Computed values

* Ba<sub>3</sub>UN<sub>4</sub> in Fmm2, no. 42: hybrid DFT (HSE06) theoretical band gap 1.82 eV